First-principles data

formula, space group, method, result
BaCaFeN2, #12, DFT-r2SCAN, volume of the unit cell (20 atoms) 393.4 Å³; volume per atom 19.67 Å³
Hg4S2SeTe, #156, DFT-PBEsol, cell volume 456.9 Å³; number of formula units Z 2
Rb5AuPoO2, #123, r²SCAN+rVV10, unit cell volume (Z = 1) 303.1 Å³
PZT 50/50 (Pb2ZrTiO6), #25, DFT-PBEsol, volume of the unit cell (10 atoms) 135.9 Å³